DFT results

1. Sr-La-Mn-Sn compound SrLa3Mn4Sn4 (space group P4/nmm), u: 5.6, double counting: fixed, bands: r2scan, kelvin: 600, wavelength: 5000: r²SCAN+DMFT at 600 K with U = 5.6 eV and a fixed double counting theoretical paramagnetic-state gap in the dynamical mean-field theory calculation of optical properties 0.0 eV, reflectance at a wavelength of 5000 nm from dynamical mean-field theory 72 %, absorption coefficient at a wavelength of 5000 nm from dynamical mean-field theory 15.0 per μm, DMFT optical spectral weight below 0.5 eV relative to band theory 51 %, solar absorptance αs of the smooth metallic surface (DMFT) 53 %, T_vis of a 10 nm metal film from DMFT 32 %
2. orthorhombic perovskite CaVO3, double counting: following, bands: r2scan, kelvin: 600, wavelength: 5000: r²SCAN+DMFT at 600 K with no U on the anions theoretical paramagnetic-state gap in the dynamical mean-field theory calculation of optical properties 0.0 eV, reflectance at a wavelength of 5000 nm from dynamical mean-field theory 94 %, absorption coefficient at a wavelength of 5000 nm from dynamical mean-field theory 32.5 per μm, DMFT optical spectral weight below 0.5 eV relative to band theory 73 %, flat-surface solar absorptivity calculated by DMFT 66 %, T_vis of a 10 nm metal film from DMFT 92 %